Calculations on Ca2La3Ge5 in Cmcm with r²SCAN yield a conventional cell volume of 1045 Å³, a number of atoms in the cell of 40 and a volume per atom of 26.13 Å³.
With r²SCAN, we obtain for Na3Np3SnS8 in R-3m a conventional cell volume (hexagonal axes) of 1121 Å³, a number of atoms in the cell of 45 and a volume per atom of 24.92 Å³.
With HSE06, we obtain for LaGe2NbO8 in I-4 a conventional cell volume of 269.6 Å³ and a number of atoms in the cell of 24.
Calculations on Fe2PdSn in P2_1/m with r²SCAN yield a conventional cell volume (Z = 8) of 505.9 Å³ and a volume per atom of 15.81 Å³.
Calculations on lanthanum platinum bismuthide in P6_3mc with r2SCAN+rVV10 yield a conventional cell volume of 156.5 Å³ and a number of atoms in the cell of 6.
With r²SCAN, we obtain for CaB8O6 in P-3 a conventional cell volume (15 atoms) of 167.2 Å³.
Calculations on Te in Pm-3m with SevenNet-0 (machine-learned potential) yield a conventional cell volume (1 atom) of 32.74 Å³.
Calculations on L-LiTa3O8 with r2SCAN+rVV10 yield a conventional cell volume of 541.9 Å³ and a number of atoms in the cell of 48.
With Stillinger-Weber (force field), we obtain for Zn5S4Se in I-4m2 a conventional cell volume of 408.8 Å³ and a number of formula units Z of 2.
Calculations on phenacite-type trigermanium tetranitride with HSE06 yield a conventional cell volume of 171.5 Å³, a number of atoms in the cell of 14 and a volume per atom of 12.25 Å³.
Calculations on SrPd in R-3m with vdW-DF3-opt2 yield a conventional cell volume (hexagonal axes, Z = 6) of 395.2 Å³.
Calculations on Pt5AgSe in P4/mmm with r2SCAN+rVV10 yield a conventional cell volume of 114.1 Å³, a number of formula units Z of 1 and a volume per atom of 16.30 Å³.